First-principles data

ZnS (zinc sulphide) (space group F-43m), Ti hopping between interstitial positions, zinc-blende, q=+2, unpaired electrons: 2
functional: r²SCAN
3D migration barrier: 1.21 eV

Na2InCrF8 (space group Cmmm)
functional: r2SCAN+U
energy offset ΔE to the next same-spin valence band: 0.00 eV
energy spacing ΔE between the α- and β-spin valence-band tops: 2.05 eV

Mn2MoGe (space group I4/mmm)
functional: r²SCAN
ρ_calc: 8.11 g/cm³
signed distance to the hull of all other phases (positive above): 109 meV/atom
E_coh: 4.04 eV per atom
DOS(E_F): 0.51 per eV per atom

GdCo2SiC (space group Cmcm)
functional: r²SCAN
closest Co–C contact distance: 1.75 Å
closest Co–Si contact distance: 2.35 Å
closest Gd–C contact distance: 2.57 Å

KO (potassium peroxide) (space group C2/m)
functional: GW (G0W0 from r2SCAN)
theoretical min. direct gap: 4.663 eV

NbWTe4 (space group Cm)
functional: r2SCAN+rVV10
product of resistivity and electron mean free path along the least favourable axis: 90.1 ×10⁻¹⁶ Ω m²

SrSnF4 (space group P4/nmm), p-type transport
functional: r2SCAN + spin-orbit coupling
S (900 K, doping 1e+18 cm⁻³): 820 μV K⁻¹
S (900 K, doping 1e+19 cm⁻³): 622 μV K⁻¹
S (900 K, doping 1e+20 cm⁻³): 423 μV K⁻¹
S (900 K, doping 1e+21 cm⁻³): 223 μV K⁻¹

BaMg2As2O8 (space group R-3), external pressure of 1.5 GPa
functional: HSE06+BSE
binding energy E_bind of the lowest momentum-direct exciton: 0.856 eV
refractive index at λ = 589 nm from the Bethe–Salpeter equation: 1.831

LaYNb2O8 (space group I-4)
functional: GW (G0W0 from r2SCAN)
theoretical band-gap energy: 5.96 eV

ordered Zr1.5Ti0.5CPb (space group P3m1)
functional: PBEsol
N(E) within ~0.2 eV of E_F: 0.476 states/eV per atom
shear modulus (VRH average): 77.31 GPa
polycrystalline Young's modulus (Hill): 192.6 GPa
c11: 231.1 GPa
c12: 70.81 GPa
c13: 78.24 GPa

NbMnAl2 (space group P4/mmm)
functional: r²SCAN
mean Nb Bader volume: 17.9 Å³
mean Mn Bader volume: 15.8 Å³
mean Al Bader volume: 13.8 Å³

CuAlTeSe (space group I212121)
functional: HSE06
theoretical direct band gap: 1.83 eV
theoretical band gap with SOC: 1.68 eV
theoretical min. direct gap (incl. SOC): 1.68 eV